DFT results

[r²SCAN] intermetallic Y2Fe3Co [R-3m]: total magnetic moment per formula unit = 6.86 μB
[r²SCAN] Sc2CBr [R-3m]: total magnetic moment per formula unit = 0.00 μB
[r2SCAN+rVV10] ScGeTe3 [P-31m]: total magnetic moment per formula unit = 0.00 μB
[vdW-DF-C09] lithium barium titanium oxide (LiBa2TiO6) [Fm-3m] (remark: doubtful: a missing or small moment may come from starting with too little spin, or none): total magnetic moment per formula unit = 0.00 μB
[r2SCAN+rVV10] CuBr2 [C2/m]: total magnetic moment per formula unit = 0.00 μB
[HSEsol] MgZn2-type Fe2Sc: total magnetic moment per formula unit = 4.01 μB
[r2SCANh] AgF2 (argentic fluoride) [Cmce]: total magnetic moment per formula unit = 0.00 μB
[TM] vanadium tin platinum telluride (VSn2PtTe8) [P-3m1] (remark: another spin order may be lower): total magnetic moment per formula unit = 1.53 μB
[r2SCANh] lead mercury oxide (PbHg2O2) [R-3m]: total magnetic moment per formula unit = 0.00 μB
[r²SCAN] titanium tungsten nitride (Ti2WN3) [P-62m]: total magnetic moment per formula unit = 0.58 μB
[r²SCAN] niobium vanadium oxide (Nb7VO20) [Immm]: total magnetic moment per formula unit = 0.00 μB
[PBE] CoW2AsP2 [C2/m]: total magnetic moment per formula unit = 0.00 μB
[r²SCAN] Zn3Ti2O7 [Cmc21]: total magnetic moment per formula unit = 0.00 μB
[rev-vdW-DF2] AgTiV2O6 [Cm] (remark: another spin order may be lower): total magnetic moment per formula unit = 3.0 μB
[r²SCAN] rhombohedral diindium trioxide: total magnetic moment per formula unit = 0.00 μB
[PBEsol] Cu2ZnTiS2Se2 [Ama2]: total magnetic moment per formula unit = 0.24 μB
[r2SCAN+U] Na2FeSO4F3 [P21/m]: total magnetic moment per formula unit = 0.00 μB
[r2SCAN+rVV10] alpha-Cu2BaSe2: total magnetic moment per formula unit = 0.00 μB
[r²SCAN] gold tin tungsten oxide (AuSn8W7O32) [P1] (remark: the magnetic order is undecided): total magnetic moment per formula unit = 1.00 μB
[r²SCAN] Mn2La2O3Te2 [Immm]: total magnetic moment per formula unit = 0.00 μB
[LDA] silver nickel tin sulfide (Ag2NiSnS4) [Fmm2]: total magnetic moment per formula unit = 0.00 μB
[r²SCAN] hafnium osmium iridium boride (Hf2Os2Ir4B) [Imm2]: total magnetic moment per formula unit = 0.00 μB
[r²SCAN] zinc indium selenide (ZnInSe2) [P3m1]: total magnetic moment per formula unit = 0.00 μB
[r2SCAN+rVV10] CaIr2P2 [P3221]: total magnetic moment per formula unit = 0.00 μB